Computed values

Q: What does r²SCAN give for HfK2O6Te [Fm-3m]?
A: The cell volume V (Z = 4) is 513.6 Å³ and the volume per atom is 12.84 Å³.

Task: estimate the r2SCAN0 result for NiAs-type BaO [P63/mmc].
Answer: cell volume (4 atoms) 81.16 Å³ and volume per atom 20.29 Å³

Q: What does r2SCAN+D3(BJ) give for 21H-CSi?
A: The unit cell volume is 429.8 Å³ and the number of atoms in the cell is 42.

Q: What does MACE-MPA-0+D3(BJ) (machine-learned potential) give for orthorhombic Cd2O4Sn?
A: The cell volume is 180.8 Å³ and the number of atoms in the cell is 14.

Q: What does GGA-PBEsol give for HfTi4NbC6 [P3m1]?
A: The volume of the conventional unit cell (12 atoms) is 125.8 Å³.

Q: What does GGA-PBEsol give for Al3Be2Mg3Mn [P-62m]?
A: The volume of the conventional unit cell is 143.5 Å³, the number of formula units Z is 1 and the volume per atom is 15.94 Å³.

Task: estimate the GGA-PBEsol result for Ba2LaO6P [Fm-3m].
Answer: cell volume (40 atoms) 549.5 Å³

Q: What does HSE give for AlGa3P2Sb2 [Pmm2]?
A: The conventional cell volume is 195.7 Å³ and the number of atoms in the cell is 8.

Task: estimate the HSE result for O9Sc2V4 [P-3c1].
Answer: unit cell volume 318.0 Å³, number of formula units Z 2 and volume per atom 10.60 Å³

Q: What does r²SCAN give for N2Sr2Y [P-3m1]?
A: The unit-cell volume is 112.5 Å³ and the number of atoms in the cell is 5.

Q: What does r2SCAN+rVV10 give for F6PbPt [R-3m]?
A: The unit-cell volume (hexagonal axes, 24 atoms) is 320.2 Å³.

Task: estimate the HSE result for Al2InMgSr2 [Cm].
Answer: volume of the unit cell (Z = 2) 336.0 Å³